| Crystal | Space group | Method | Result |
|---|---|---|---|
| HfZrTi2Si4 | Pm | PET-OMat-S (machine-learned potential) | cell volume 129.7 Å³; number of formula units Z 1 |
| InNb₅Te₃ | Cm | r2SCAN+rVV10 | cell volume 385.4 Å³; number of formula units Z 2; volume per atom 21.41 Å³ |
| SrRh5P2 | Immm | r²SCAN | cell volume 252.6 Å³; number of formula units Z 2; volume per atom 15.79 Å³ |
| InGa₅Al₂P₈ | I4̄ | PBE | cell volume (32 atoms) 699.6 Å³ |
| SrAg₂NpBr₈ | P1̄ | r2SCAN+U | cell volume 409.2 Å³; number of formula units Z 1 |
| ScAgTe2 | P-3m1 | PET-OMAD-S (machine-learned potential) | cell volume (4 atoms) 100.5 Å³ |
| BeAg₂SiTe₄ | I4̄ | r²SCAN | cell volume 449.2 Å³; number of formula units Z 2 |
| rock-salt ScP | - | PBE | cell volume (8 atoms) 150.2 Å³; volume per atom 18.77 Å³ |